DFT results

O5SiZn2 [Imm2, #44] was studied in r2SCAN, where its elastic constant C11 equals 147 GPa, its elastic constant C12 equals 97.8 GPa, its elastic constant C13 equals 71.1 GPa, its elastic constant C22 equals 190 GPa, its elastic constant C23 equals 60.3 GPa and its elastic constant C33 equals 137 GPa.
Within r2SCAN, Al2O3 [P21/m, #11] is found to have an elastic constant C11 of 265 GPa, an elastic constant C12 of 92.3 GPa, an elastic constant C13 of 97.0 GPa, an elastic constant C22 of 423 GPa, an elastic constant C23 of 110 GPa and an elastic constant C33 of 95.2 GPa.
alpha-Sb2Te3 was studied in r2SCAN+rVV10, where its elastic constant C11 equals 77.3 GPa, its elastic constant C12 equals 19.4 GPa, its elastic constant C13 equals 18.7 GPa, its elastic constant C33 equals 33.2 GPa, its elastic constant C44 equals 20.8 GPa and its elastic constant C14 equals -10.8 GPa.
Co2RhW [Cmcm, #63] was studied in r2SCAN, where its elastic constant C44 equals 110 GPa, its elastic constant C55 equals 117 GPa and its elastic constant C66 equals 143 GPa.